DFT results

Compound; Space group; Theory; Calculated band gap [eV]
HfNF; P2₁/c; r2SCAN; 2.91
Ba₂CrMn₂P₂O₂; I4̄m2; HSE06; 0.00